Computed values

| crystal | symmetry | system | theory | chemical isomer shift of neptunium with respect to NpAl2 [mm/s] |
|---|---|---|---|---|
| LiNpNSe | No. 166 | neptunium-237 Mössbauer spectra | r²SCAN | -6 |